NiGe2 (C2/m) by DFT-PBEsol -> conventional cell volume (12 atoms) 177.8 Å³, volume per atom 14.81 Å³
Cs2IrCl3I3 (R3m) by SevenNet-l3i5 (machine-learned potential) -> conventional cell volume (hexagonal axes) 1052 Å³, number of atoms in the cell 27
Sr$_6$ZnGa$_3$ (P2$_1$/m) by DFT-r2SCAN -> conventional cell volume 717.6 Å³, number of atoms in the cell 20
Fe$_2$Se$_2$S (C2) by DFT-r2SCAN -> conventional cell volume (20 atoms) 306.6 Å³
Rb$_2$BaSn$_2$Se$_4$ (C2/m) by PET-OMat-S (machine-learned potential) -> conventional cell volume (Z = 2) 651.7 Å³, volume per atom 36.21 Å³
KNaNi$_2$F$_6$ (Fm$\bar{3}$m) by r²SCAN+U -> conventional cell volume 505.6 Å³, number of formula units Z 4
Ge$_5$Sn (R32) by DFT-PBEsol -> conventional cell volume (hexagonal axes) 354.8 Å³, number of formula units Z 3, volume per atom 19.71 Å³
PbLa$_2$TiO$_6$ (R$\bar{3}$) by DFT-PBEsol -> conventional cell volume (hexagonal axes) 442.0 Å³, number of formula units Z 3
VMo2Co9 (P-3m1) by DFT-r2SCAN -> conventional cell volume (12 atoms) 131.8 Å³, volume per atom 10.98 Å³
Ba$_3$FeO$_5$ (Pnma) by DFT-HSE06 -> conventional cell volume (Z = 4) 634.0 Å³
La$_2$AuGe (Fm$\bar{3}$m) by PET-OMat-S (machine-learned potential) -> conventional cell volume 432.3 Å³, number of atoms in the cell 16
Ba$_2$SbNbTe$_6$ (P$\bar{3}$m1) by DFT-PBEsol -> conventional cell volume 334.7 Å³, number of formula units Z 1
Rb2TaBr2I4 (I4/mmm) by DFT-r2SCAN -> conventional cell volume 711.6 Å³, number of atoms in the cell 18
ScTe2Sb3Se (R3m) by DFT-PBE -> conventional cell volume (hexagonal axes, Z = 3) 618.0 Å³, volume per atom 29.43 Å³
Ag2PuCl6 (P42/mnm) by r²SCAN+U -> conventional cell volume (18 atoms) 484.2 Å³
InGaAl2BSb5 (#8) by DFT-PBEsol -> conventional cell volume (Z = 2) 550.2 Å³